NiBi2 in P-3m1 by r²SCAN => volume of the conventional unit cell 75.78 Å³, number of atoms in the cell 3
C10H4P2S2 in P2_1/c, No. 14 by rVV10 => conventional cell volume (36 atoms) 522.8 Å³